Simulation summary

formula	space group	theory	result
Co4IrPd4	P63/mmc	DFT-r2SCAN	volume of the unit cell (Z = 2) 239.0 Å³
Ti2RuRh5	I4/mmm	DFT-r2SCAN	volume of the unit cell 224.0 Å³; number of formula units Z 2
NbW	Cmmm	LAK	unit-cell volume (4 atoms) 69.78 Å³
Zr9Cr4Fe	P63/mmc	DFT-r2SCAN	unit cell volume (Z = 2) 563.1 Å³
Au5Zn4Al	P4/mmm	DFT-r2SCAN	conventional cell volume 156.8 Å³; number of atoms in the cell 10; volume per atom 15.68 Å³
InLiSe	P4/mmm	AM05	conventional cell volume 74.66 Å³; number of formula units Z 1
HgMnSSe	R3m	PET-OMat-S (machine-learned potential)	unit cell volume (hexagonal axes) 284.8 Å³; number of atoms in the cell 12
CsAsSe6	Pmn21	r²SCAN+rVV10	unit cell volume 536.3 Å³; number of atoms in the cell 16
YMgZn3	Cmcm	DFT-r2SCAN	unit cell volume (20 atoms) 386.4 Å³; volume per atom 19.32 Å³
Sr3ZnNb2O9	P-3m1	DFT-r2SCAN	conventional cell volume (Z = 1) 194.1 Å³
YZrCo3Al	R3m	DFT-PBEsol	volume of the conventional unit cell (hexagonal axes) 263.3 Å³; number of formula units Z 3
AlSc2In3N6	P3m1	r²SCAN+rVV10	conventional cell volume (Z = 1) 136.9 Å³